When rhombohedral ordered Cd0.5Zn0.5Se0.5S0.5 (R3m) is calculated with r2SCAN, the elastic constant (C11) is 90.2 GPa, the elastic constant (C12) is 41.5 GPa, the elastic constant (C13) is 41.3 GPa, the elastic constant (C33) is 117 GPa, the elastic constant (C44) is 18.9 GPa and the elastic constant (C14) is -8.4 GPa. We ran r2SCAN on orthorhombic Ca2AuSi3 (calcium gold silicide) (Fmmm) and found that its elastic constant (C11) is 215 GPa, its elastic constant (C12) is 22.0 GPa, its elastic constant (C13) is 60.7 GPa, its elastic constant (C22) is 105 GPa, its elastic constant (C23) is 21.5 GPa and its elastic constant (C33) is 216 GPa. We ran r2SCAN on orthorhombic La2Ir3Pd2B4 (lanthanum iridium palladium boride) (Fmmm) and found that its elastic constant (C11) is 380 GPa, its elastic constant (C12) is 124 GPa, its elastic constant (C13) is 117 GPa, its elastic constant (C22) is 235 GPa, its elastic constant (C23) is 171 GPa and its elastic constant (C33) is 282 GPa. We ran r2SCAN on monoclinic intermetallic Zr4Pt2In5 (P2/m) and found that its elastic constant (C46) is 1.9 GPa.